1. RbFeSiO4 (P63): r2SCAN+U density 3.44 g/cm³, energy above competing phases -20 meV/atom
2. K2LiNbO4 (I-4): GGA-PBEsol density 3.109 g/cm³, mean distance to the nearest neighbour 2.084 Å, lattice constant a 5.765 Å, lattice constant c 7.779 Å, mean distance from the Li site to its 4 nearest neighbours 1.992 Å
3. amorphous 51.5In2O3-28.8GeO2-19.7ZnO (mol%): r2SCAN+rVV10 (remark: a learned potential made the glass) density 6.34 g/cm³
4. MgSm2Y (P4mm): GGA-PBEsol density 5.609 g/cm³, mean distance to the nearest neighbour 3.351 Å, lattice constant a 3.696 Å, lattice constant c 8.971 Å, mean distance from the Sm site to its 12 nearest neighbours 3.597 Å
5. LiZnSn (F-43m): r2SCAN meta-GGA density 5.521 g/cm³, mean distance to the nearest neighbour 2.652 Å, lattice constant a 6.125 Å, mean distance from the Li site to its 8 nearest neighbours 2.652 Å
6. amorphous 69.5SiO2-19.8Al2O3-10.8TiO2 (mol%): r2SCAN+rVV10 (remark: a learned potential made the glass) density 2.51 g/cm³
7. LiTl2FeF6 (Fm-3m): r2SCAN meta-GGA density 6.96 g/cm³, energy above competing phases -6 meV/atom, cohesive energy 4.04 eV/atom
8. amorphous 50SnO2-19In2O3-31GeO2 (mol%): r2SCAN+rVV10 (remark: a learned potential made the glass) density 6.194 g/cm³, Young's modulus 110 GPa, mean coordination of the cations 5.47, mean bond length 2.039 Å, formation energy -1.76 eV/atom